First-principles data

Within r2SCAN+rVV10, RbPaS₃ in No. 140 is found to have a unit cell volume (20 atoms) of 569.0 Å³.
Sc₄Bi₂AsTe in No. 65 was studied in PET-MAD-S 1.6 (machine-learned potential), where its unit cell volume equals 403.4 Å³ and its number of atoms in the cell equals 16.
ramsdellite TiO2 in Pnma was studied in r2SCAN, where its unit cell volume (12 atoms) equals 136.0 Å³.
PtS2Cl2 in C2/m was studied in LDA, where its unit cell volume equals 196.1 Å³, its number of atoms in the cell equals 10 and its volume per atom equals 19.61 Å³.
Within PBEsol, Ti2CoGa in F-43m is found to have a unit cell volume of 218.6 Å³, a number of formula units Z of 4 and a volume per atom of 13.66 Å³.
Within r2SCAN+rVV10, Na₂Mg₃Te₄ in No. 215 is found to have a unit cell volume (Z = 1) of 299.9 Å³ and a volume per atom of 33.33 Å³.
Ru₄CSi₃ in No. 146 was studied in RPBE, where its unit cell volume (hexagonal axes) equals 311.0 Å³ and its number of formula units Z equals 3.
MgNb₂B₆ in No. 191 was studied in LDA, where its unit cell volume equals 79.49 Å³ and its number of atoms in the cell equals 9.
Ga₄As₃Sb in No. 25 was studied in PBE, where its unit cell volume (8 atoms) equals 203.3 Å³.
Within PBEsol, CoCuO₄ in No. 65 (remark: doubtful) is found to have a unit cell volume of 108.4 Å³ and a number of formula units Z of 2.
ZrTiO4 in P2/c was studied in PBEsol, where its unit cell volume (12 atoms) equals 125.5 Å³.
Within r2SCAN, CaAuIn₂ in No. 63 is found to have a unit cell volume (Z = 4) of 378.2 Å³.
Within SevenNet-0 (machine-learned potential), CdCuO₂ in No. 122 is found to have a unit cell volume of 226.6 Å³, a number of formula units Z of 4 and a volume per atom of 14.16 Å³.
Within r2SCAN+SOC, NbV₂W₉ in No. 71 is found to have a unit cell volume of 374.5 Å³ and a number of formula units Z of 2.
Within HSE06, Al₂S₃ in No. 167 is found to have a unit cell volume (hexagonal axes) of 513.6 Å³, a number of formula units Z of 6 and a volume per atom of 17.12 Å³.
Zr₃ZnC in No. 221 was studied in r2SCAN-L, where its unit cell volume equals 91.64 Å³ and its number of formula units Z equals 1.